{"formula": "CdZn(OH)4", "sg": "P-3m1", "xc": "r²SCAN+rVV10", "magnetic moment [μB/formula unit]": 0.00}
{"formula": "Cr1 Ge4", "sg": "#65", "xc": "r2SCAN meta-GGA", "magnetic moment [μB/formula unit]": 0.00}
{"formula": "F6 Na1 Rh1", "sg": "#148", "xc": "HSE06 hybrid DFT", "remark": "other calculations of this phase find no net moment", "magnetic moment [μB/formula unit]": 2.0}
{"formula": "Li4Pd2GeTe", "sg": "P-4m2", "xc": "r²SCAN+rVV10", "magnetic moment [μB/formula unit]": 0.00}